Calculations on Ti2AgCuAl2 (P-6m2) with optB88-vdW yield a volume of the conventional unit cell of 94.42 Å³ and a number of atoms in the cell of 6.

With WC, we obtain for Zn6HgS6Se (R3m) a cell volume (hexagonal axes) of 876.9 Å³ and a number of atoms in the cell of 42.

Calculations on AlIrMo6 (#123) with PBEsol yield a cell volume V (8 atoms) of 119.9 Å³.

Calculations on Rb3Nb2AsSe11 (Cc) with r²SCAN+D4 yield a unit cell volume (Z = 4) of 2015 Å³.